Computed values

According to LDA, LaScNi4In2 [P-6m2, no. 187] has a volume of the conventional unit cell (8 atoms) of 133.2 Å³ and a volume per atom of 16.65 Å³.

According to MACE-MPA-0 (machine-learned potential), Mg2SnSiN4 [Ama2] has a volume of the conventional unit cell of 405.7 Å³, a number of formula units Z of 4 and a volume per atom of 12.68 Å³.

At the HSE06 level, CoPd3Ni8 [C2/m, no. 12] shows a volume of the conventional unit cell (Z = 2) of 299.5 Å³.

At the EAM (force field) level, Co8NiAg [P3m1] shows a volume of the conventional unit cell of 117.9 Å³ and a number of formula units Z of 1.

According to LDA, Pt has a volume of the conventional unit cell of 58.83 Å³ and a number of atoms in the cell of 4.

At the vdW-DF level, BiIn2GaO6 [R3, no. 146] shows a volume of the conventional unit cell (hexagonal axes, 30 atoms) of 415.0 Å³.

According to r²SCAN, Pu2RuOsB8 [Amm2, no. 38] (remark: not the ground state) has a volume of the conventional unit cell of 247.4 Å³ and a number of atoms in the cell of 24.

According to MACE-MPA-0 (machine-learned potential), VPt4Si5 [P3m1, no. 156] has a volume of the conventional unit cell (Z = 1) of 161.3 Å³ and a volume per atom of 16.13 Å³.